Computed values

Cu3BaSi in R3m, no. 160 by PBEsol → calculated energy gap 0.00 eV